Q: What does r2SCAN give for tantalum gallium germanide (Ta<sub>5</sub>GaGe<sub>2</sub>) (I4/mcm)?
A: The σ<sub>abs</sub>/V for a small spherical nanoparticle in water at λ = 400–700 nm is 13 μm²/μm³ and the σ<sub>abs</sub>/V for a small spherical nanoparticle in water at λ = 700–1350 nm is 4.9 μm²/μm³.

Q: What does r2SCAN+U give for Sr<sub>3</sub>FeGe<sub>2</sub>O<sub>9</sub> (P-3m1)?
A: The σ<sub>abs</sub>/V for a small spherical nanoparticle in water at λ = 400–700 nm is 6.7 μm²/μm³ and the σ<sub>abs</sub>/V for a small spherical nanoparticle in water at λ = 700–1350 nm is 16 μm²/μm³.

Task: estimate the r2SCAN result for strontium palladium antimonide (SrPd<sub>6</sub>Sb<sub>4</sub>) (P-6m2).
Answer: σ<sub>abs</sub>/V for a small spherical nanoparticle in water at λ = 400–700 nm 24 μm²/μm³ and σ<sub>abs</sub>/V for a small spherical nanoparticle in water at λ = 700–1350 nm 5.9 μm²/μm³

Task: estimate the r2SCAN result for yttrium platinum copper germanide (YPtCuGe<sub>2</sub>) (I-4m2).
Answer: σ<sub>abs</sub>/V for a small spherical nanoparticle in water at λ = 400–700 nm 17 μm²/μm³ and σ<sub>abs</sub>/V for a small spherical nanoparticle in water at λ = 700–1350 nm 7.5 μm²/μm³

Task: estimate the r2SCAN result for Ti<sub>2</sub>TaNb<sub>8</sub> intermetallic (C2/m).
Answer: σ<sub>abs</sub>/V for a small spherical nanoparticle in water at λ = 400–700 nm 15 μm²/μm³ and σ<sub>abs</sub>/V for a small spherical nanoparticle in water at λ = 700–1350 nm 3.5 μm²/μm³

Q: What does r2SCAN give for lanthanum yttrium scandium selenide (La<sub>4</sub>YSc<sub>3</sub>Se<sub>8</sub>) (R-3m)?
A: The σ<sub>abs</sub>/V for a small spherical nanoparticle in water at λ = 400–700 nm is 35 μm²/μm³ and the σ<sub>abs</sub>/V for a small spherical nanoparticle in water at λ = 700–1350 nm is 15 μm²/μm³.

Task: estimate the r2SCAN+rVV10 result for Sn<sub>2</sub>GeTe<sub>3</sub> (Immm).
Answer: σ<sub>abs</sub>/V for a small spherical nanoparticle in water at λ = 400–700 nm 7.0 μm²/μm³ and σ<sub>abs</sub>/V for a small spherical nanoparticle in water at λ = 700–1350 nm 1.4 μm²/μm³

Q: What does r2SCAN give for AuZnGa<sub>4</sub> intermetallic (P222)?
A: The σ<sub>abs</sub>/V for a small spherical nanoparticle in water at λ = 400–700 nm is 5.9 μm²/μm³ and the σ<sub>abs</sub>/V for a small spherical nanoparticle in water at λ = 700–1350 nm is 1.5 μm²/μm³.

Q: What does r2SCAN+rVV10 give for Zr<sub>4</sub>SiTe<sub>5</sub> (C2/m)?
A: The σ<sub>abs</sub>/V for a small spherical nanoparticle in water at λ = 400–700 nm is 17 μm²/μm³ and the σ<sub>abs</sub>/V for a small spherical nanoparticle in water at λ = 700–1350 nm is 5.6 μm²/μm³.

Task: estimate the r2SCAN result for V5Mo2Al (I4/mmm).
Answer: σ<sub>abs</sub>/V for a small spherical nanoparticle in water at λ = 400–700 nm 9.8 μm²/μm³ and σ<sub>abs</sub>/V for a small spherical nanoparticle in water at λ = 700–1350 nm 3.6 μm²/μm³

Task: estimate the r2SCAN result for VMoRh (P4/nmm).
Answer: σ<sub>abs</sub>/V for a small spherical nanoparticle in water at λ = 400–700 nm 8.0 μm²/μm³ and σ<sub>abs</sub>/V for a small spherical nanoparticle in water at λ = 700–1350 nm 2.7 μm²/μm³

Q: What does r2SCAN give for ordered Ta<sub>0.5</sub>Nb<sub>0.5</sub>Si<sub>2</sub> (C2/m)?
A: The σ<sub>abs</sub>/V for a small spherical nanoparticle in water at λ = 400–700 nm is 10 μm²/μm³ and the σ<sub>abs</sub>/V for a small spherical nanoparticle in water at λ = 700–1350 nm is 6.3 μm²/μm³.

Q: What does r2SCAN give for Y<sub>4</sub>PdSn<sub>8</sub> intermetallic (Pmm2)?
A: The σ<sub>abs</sub>/V for a small spherical nanoparticle in water at λ = 400–700 nm is 15 μm²/μm³ and the σ<sub>abs</sub>/V for a small spherical nanoparticle in water at λ = 700–1350 nm is 5.6 μm²/μm³.

Task: estimate the r2SCAN result for PtIr5S8 (F-43m).
Answer: σ<sub>abs</sub>/V for a small spherical nanoparticle in water at λ = 400–700 nm 11 μm²/μm³ and σ<sub>abs</sub>/V for a small spherical nanoparticle in water at λ = 700–1350 nm 12 μm²/μm³

Task: estimate the r2SCAN result for MgZrRh intermetallic (P4/nmm).
Answer: σ<sub>abs</sub>/V for a small spherical nanoparticle in water at λ = 400–700 nm 12 μm²/μm³ and σ<sub>abs</sub>/V for a small spherical nanoparticle in water at λ = 700–1350 nm 5.6 μm²/μm³

Task: estimate the r2SCAN result for LaNiGa<sub>11</sub> intermetallic (C2/m).
Answer: σ<sub>abs</sub>/V for a small spherical nanoparticle in water at λ = 400–700 nm 7.3 μm²/μm³ and σ<sub>abs</sub>/V for a small spherical nanoparticle in water at λ = 700–1350 nm 2.0 μm²/μm³

Task: estimate the r2SCAN result for La<sub>6</sub>RhIr<sub>2</sub>Pd intermetallic (R3).
Answer: σ<sub>abs</sub>/V for a small spherical nanoparticle in water at λ = 400–700 nm 15 μm²/μm³ and σ<sub>abs</sub>/V for a small spherical nanoparticle in water at λ = 700–1350 nm 6.3 μm²/μm³

Q: What does r2SCAN give for La<sub>2</sub>Pt<sub>5</sub>Ga<sub>4</sub> intermetallic (Fmmm)?
A: The σ<sub>abs</sub>/V for a small spherical nanoparticle in water at λ = 400–700 nm is 20 μm²/μm³ and the σ<sub>abs</sub>/V for a small spherical nanoparticle in water at λ = 700–1350 nm is 5.8 μm²/μm³.

Task: estimate the r2SCAN result for A15 Cr<sub>3</sub>Ir.
Answer: σ<sub>abs</sub>/V for a small spherical nanoparticle in water at λ = 400–700 nm 8.5 μm²/μm³ and σ<sub>abs</sub>/V for a small spherical nanoparticle in water at λ = 700–1350 nm 3.1 μm²/μm³

Task: estimate the r2SCAN result for Ta5Nb6Mo (Cmmm).
Answer: σ<sub>abs</sub>/V for a small spherical nanoparticle in water at λ = 400–700 nm 14 μm²/μm³ and σ<sub>abs</sub>/V for a small spherical nanoparticle in water at λ = 700–1350 nm 4.9 μm²/μm³

Q: What does r2SCAN give for yttrium rhodium silver boride (Y<sub>2</sub>Rh<sub>5</sub>AgB<sub>2</sub>) (P4/mbm)?
A: The σ<sub>abs</sub>/V for a small spherical nanoparticle in water at λ = 400–700 nm is 17 μm²/μm³ and the σ<sub>abs</sub>/V for a small spherical nanoparticle in water at λ = 700–1350 nm is 4.2 μm²/μm³.

Q: What does r2SCAN give for antiperovskite Ho<sub>3</sub>AlC?
A: The σ<sub>abs</sub>/V for a small spherical nanoparticle in water at λ = 400–700 nm is 11 μm²/μm³ and the σ<sub>abs</sub>/V for a small spherical nanoparticle in water at λ = 700–1350 nm is 4.9 μm²/μm³.

Q: What does r2SCAN give for Ba<sub>2</sub>Ag<sub>4</sub>ZnIn<sub>3</sub> intermetallic (P-4m2)?
A: The σ<sub>abs</sub>/V for a small spherical nanoparticle in water at λ = 400–700 nm is 31 μm²/μm³ and the σ<sub>abs</sub>/V for a small spherical nanoparticle in water at λ = 700–1350 nm is 4.5 μm²/μm³.

Q: What does r2SCAN give for YCuAl2 (R-3m)?
A: The σ<sub>abs</sub>/V for a small spherical nanoparticle in water at λ = 400–700 nm is 14 μm²/μm³ and the σ<sub>abs</sub>/V for a small spherical nanoparticle in water at λ = 700–1350 nm is 6.0 μm²/μm³.

Task: estimate the r2SCAN result for BaCuSn2 (Cmcm).
Answer: σ<sub>abs</sub>/V for a small spherical nanoparticle in water at λ = 400–700 nm 18 μm²/μm³ and σ<sub>abs</sub>/V for a small spherical nanoparticle in water at λ = 700–1350 nm 7.9 μm²/μm³

Task: estimate the r2SCAN result for scandium magnesium oxide (Sc<sub>3</sub>MgO) (Cm).
Answer: σ<sub>abs</sub>/V for a small spherical nanoparticle in water at λ = 400–700 nm 25 μm²/μm³ and σ<sub>abs</sub>/V for a small spherical nanoparticle in water at λ = 700–1350 nm 6.0 μm²/μm³

Task: estimate the r2SCAN result for Y<sub>4</sub>GeN<sub>3</sub> (P6<sub>3</sub>/mmc).
Answer: σ<sub>abs</sub>/V for a small spherical nanoparticle in water at λ = 400–700 nm 26 μm²/μm³ and σ<sub>abs</sub>/V for a small spherical nanoparticle in water at λ = 700–1350 nm 9.1 μm²/μm³

Task: estimate the r2SCAN result for Sc<sub>5</sub>TiNi<sub>6</sub> intermetallic (Immm).
Answer: σ<sub>abs</sub>/V for a small spherical nanoparticle in water at λ = 400–700 nm 18 μm²/μm³ and σ<sub>abs</sub>/V for a small spherical nanoparticle in water at λ = 700–1350 nm 9.0 μm²/μm³

Q: What does r2SCAN give for barium silver tin germanide (BaAg<sub>2</sub>SnGe) (P4/nmm)?
A: The σ<sub>abs</sub>/V for a small spherical nanoparticle in water at λ = 400–700 nm is 23 μm²/μm³ and the σ<sub>abs</sub>/V for a small spherical nanoparticle in water at λ = 700–1350 nm is 8.1 μm²/μm³.

Task: estimate the r2SCAN result for TaCo<sub>9</sub>Al<sub>2</sub> intermetallic (P4/mmm).
Answer: σ<sub>abs</sub>/V for a small spherical nanoparticle in water at λ = 400–700 nm 13 μm²/μm³ and σ<sub>abs</sub>/V for a small spherical nanoparticle in water at λ = 700–1350 nm 4.7 μm²/μm³

Q: What does r2SCAN give for Rh<sub>2</sub>IrAl<sub>8</sub> intermetallic (Cm)?
A: The σ<sub>abs</sub>/V for a small spherical nanoparticle in water at λ = 400–700 nm is 16 μm²/μm³ and the σ<sub>abs</sub>/V for a small spherical nanoparticle in water at λ = 700–1350 nm is 6.5 μm²/μm³.

Task: estimate the r2SCAN result for LiPtBe<sub>4</sub> intermetallic (F-43m).
Answer: σ<sub>abs</sub>/V for a small spherical nanoparticle in water at λ = 400–700 nm 19 μm²/μm³ and σ<sub>abs</sub>/V for a small spherical nanoparticle in water at λ = 700–1350 nm 11 μm²/μm³